[r²SCAN] Mg4CdS5 (I-4m2), at 300 K: median speed (heat carriers along the best direction) = 2.0 km/s, median lifetime (heat carriers along the best direction) = 13 ps
[r2SCAN+rVV10] alpha-V2O5, at a temperature of 300 K: median speed (heat carriers along the worst direction) = 2.0 km/s, median lifetime (heat carriers along the worst direction) = 3.1 ps
[r²SCAN] SnZnAsP (R3m, #160), at a temperature of 600 K: median speed (heat carriers along the best direction) = 1.9 km/s, median lifetime (heat carriers along the best direction) = 49 ps
[r²SCAN] Sn2K2Si2O7 (P-3m1, #164), at a temperature of 600 K: median speed (heat carriers along the best direction) = 2.3 km/s, median lifetime (heat carriers along the best direction) = 3.3 ps
[r²SCAN] BaNa2Si2O6 (P21, #4), at a temperature of 300 K: median speed (heat carriers along the best direction) = 2.0 km/s, median lifetime (heat carriers along the best direction) = 1.5 ps
[r²SCAN] TiAl4O8 (C2/m, #12), at a temperature of 300 K: median speed (heat carriers along the best direction) = 4.1 km/s, median lifetime (heat carriers along the best direction) = 4.8 ps
[r2SCAN+rVV10] PdRb2Se2 (Immm, #71), at a temperature of 300 K: median speed (heat carriers along the worst direction) = 1.3 km/s, median lifetime (heat carriers along the worst direction) = 8.5 ps
[r2SCAN+rVV10] Ga2Cs2As2O (C2/m, #12), at a temperature of 300 K: median speed (heat carriers along the worst direction) = 1.1 km/s, median lifetime (heat carriers along the worst direction) = 22 ps